DFT results

| formula | space group | case | method | remark | result |
|---|---|---|---|---|---|
| Be2Cd2STe3 | P-4m2, No. 115 | lattice fixed to that of Be2Zn2STe3 | PBEsol | doubtful | mean electronic relative permittivity 8.629; long-wavelength refractive index (mean over directions) 2.938 |
| Sn5TeS4 | Cmc21 | - | r2SCAN's bands fitted to HSE06's (with spin-orbit coupling) | - | band gap of the bands used, in HSE06 with spin-orbit coupling 0.55 eV |
| MgAl2Si3O10 | P-1, No. 2 | - | r2SCAN | - | bulk modulus 181 GPa |
| Cs2TcBr6 | Fm-3m, No. 225 | - | r2SCAN+rVV10 shifted to the HSE06 gap | - | direct absorption at 589 nm 0.00 per μm; efficiency of an ideal solar cell 0.5 μm thick by direct absorption 5.0 % |
| CsHf2V3O12 | R-3c, No. 167 | temperature: 300 | Boltzmann equation in the hybrid HSE06 | - | mean lattice thermal conductivity at 300 K by the Boltzmann equation in HSE06 1.35 W/(m K); lattice thermal conductivity in its worst direction at 300 K by the Boltzmann equation in HSE06 1.32 W/(m K); ratio of the best direction's lattice thermal conductivity to the worst's at 300 K by the Boltzmann equation in HSE06 1.08; mean width of the phonons, as a share of their frequency, at 300 K by the Boltzmann equation in HSE06 4.74 %; share of the lattice thermal conductivity that is tunnelling between modes at 300 K by the Boltzmann equation in HSE06 36.33 % |
| LaAuAs | P3m1 | - | r2SCAN | - | field gradient Vzz (La) 5.72 ×10²¹ V/m²; field gradient's asymmetry (La) 0.00; quadrupole coupling size (La) 28.5 MHz; highest NQR line (La) 6.10 MHz; field gradient Vzz (As) -10.6 ×10²¹ V/m²; field gradient's asymmetry (As) 0.00 |
| Ag2CdGeSe2Te2 | Fmm2 | - | r2SCAN | - | lowest optical phonon at the zone centre (negative if imaginary) 22.24 cm⁻¹ |
| InGeNbO6 | P42nm, No. 102 | 600 K | r2SCAN | - | cubic forces at classical thermal displacements percent of harmonic 19; four phonon percent of heat carrying phonons scattering 8; tunnelling percent of conductivity 17 |
| KNaAgP | P21/m, No. 11 | - | r2SCAN+rVV10 | - | energy above hull 18 meV/atom; cohesive energy 2.60 eV/atom; density 3.42 g/cm³ |
| YNiAl4Ga2 | R-3m, No. 166 | - | LDA | - | density of states within about 0.2 eV of the Fermi level 0.428 states/eV per atom |
| antarcticite (CaCl2·6H2O) | - | - | r2SCAN+rVV10 and r2SCAN | - | elastic constant (C11) 50.7 GPa; elastic constant (C12) 30.4 GPa; elastic constant (C13) 14.9 GPa; elastic constant (C33) 38.3 GPa; elastic constant (C44) 14.5 GPa; elastic constant (C14) -1.0 GPa |
| Zr4NiZn | I422 | - | r2SCAN | - | plasma frequency 3.32 eV; rms Fermi velocity 2.64 ×10⁵ m/s; resistivity times mean free path 12.9 ×10⁻¹⁶ Ω m²; lowest plasma frequency 3.10 eV; highest plasma frequency 3.71 eV; resistivity times mean free path along best axis 11.0 ×10⁻¹⁶ Ω m² |
| Mg30CdZnO32 | P4/mmm, No. 123 | (100) surface, top layer Mg8O8, then Mg8O8 and Mg8O8, from the bulk band edges | HSE06 | - | surface electron affinity 0.14 eV |
| C18H20Cu2I2N2O4S2 | P-1, No. 2 | - | r2SCAN+rVV10 | - | hole density of states mass 8.4 m_e; effective density of valence states at 300 K 6.1e+20 per cm³; distance to the next valence band 0.09 eV |
| SrPd3B | Imma | - | r2SCAN | - | volume 18.3 Å³/atom |
| tantalum pentoxide | Pbam, No. 55 | (100) surface, top layer O, then Ta | r2SCAN | - | surface energy 0.33 J/m2 |
| Na3LiTi2Si4O14·2H2O | C2/c | - | r2SCAN | - | formation energy -2.55 eV/atom |
| MgTiRhAl | F-43m, No. 216 | 600 K | r2SCAN | - | median free path (heat carriers) 17 nm; median speed (heat carriers) 3.2 km/s; median lifetime (heat carriers) 4.8 ps |
| Cu7Ag | Pmmm, No. 47 | - | r2SCAN | - | shear modulus 46 GPa; Young's modulus 126 GPa |
| Ac2GaAlO6 | Fm-3m, No. 225 | - | r2SCAN | - | electrons per atom (filled shells, Ga 4s) 0.4; band centre from the valence band top (filled shells, Ga 4s) -6.04 eV; electrons per atom (filled shells, Ga 4p) 0.7; band centre from the valence band top (filled shells, Ga 4p) -3.73 eV; electrons per atom (filled shells, Al 3p) 0.6; band centre from the valence band top (filled shells, Al 3p) -3.50 eV |
| Ti3Ta4W3B8C4N2 | P-6m2, No. 187 | - | r2SCAN | - | shear modulus 249.1 GPa; Young's modulus 593 GPa |
| copper(I) selenide | C2/m, No. 12 | - | r2SCAN+D3(BJ) | - | lowest optical phonon at the zone centre (negative if imaginary) 64.59 cm⁻¹ |
| Nb2Ni3Si Laves phase | - | - | r2SCAN | - | quadrupole coupling size (Ni) 3.56 MHz; highest NQR line (Ni) 1.83 MHz; field gradient Vzz (Si) -0.60 ×10²¹ V/m²; field gradient's asymmetry (Si) 0.00 |
| Y2Ir3Al9 | Cmcm | - | r2SCAN | - | mean interband ε2 from 800 to 2500 nm 15 |
| K2PdSe2 | Immm | at 300 K | r2SCAN+rVV10 | - | median speed (heat carriers along the best direction) 2.1 km/s; median lifetime (heat carriers along the best direction) 7.0 ps |
| sulvanite-type copper vanadium telluride | P-43m, No. 215 | holes | r2SCAN + spin-orbit coupling | The undoped crystal's own electrons and holes change the coefficient by 10 μV/K or more up to 10¹⁸ per cm³ at 600 K and up to 10¹⁹ at 900 K, and the second set's often at heavier doping and lower temperature too. Those values hang on the gap, and on giving electrons and holes the same relaxation time. r2SCAN usually makes a gap too narrow. HSE06 gives these bands a gap of 1.00 eV | highest power factor over relaxation time (with a coefficient of at least 100 microvolt per K, 300 K) 5.9 ×10¹⁰ W/(m K² s); highest power factor over relaxation time (with a coefficient of at least 100 microvolt per K, 600 K) 22 ×10¹⁰ W/(m K² s) |
| ZrMnGe | Pnma, No. 62 | (001) surface | r2SCAN | - | surface energy 2.02 J/m2 |
| Al4SnO7 | Pmn21 | - | r2SCAN | - | electron Frohlich coupling 2.34; electron polaron binding 154 meV; electron polaron mass 1.0 m_e; hole Frohlich coupling 5.26; hole polaron binding 365 meV; mean longitudinal polar phonon 64 meV |
| KNaHgSn | P21/m, No. 11 | - | r2SCAN+rVV10 | - | formation energy -0.28 eV/atom |
| barium pyrovanadate | P-1, No. 2 | - | r2SCAN | - | elastic constant (C24) 5.4 GPa; elastic constant (C25) 5.2 GPa; elastic constant (C26) 1.0 GPa; elastic constant (C34) 7.3 GPa; elastic constant (C35) 13.0 GPa; elastic constant (C36) -1.4 GPa |
| B2 CoGa | Pm-3m, No. 221 | - | r2SCAN, from the Fermi surface | - | mean plasma frequency 4.61 eV |
| lanthanum lutetium oxide | Pmn21, No. 31 | - | MACE-MPA-0+D3(BJ) (machine-learned potential) | - | highest zone-centre vibration of the computed cell 576.2 cm⁻¹; energy of mixing from La2O3 and Lu2O3 in the Pnma structure 72.35 meV/atom |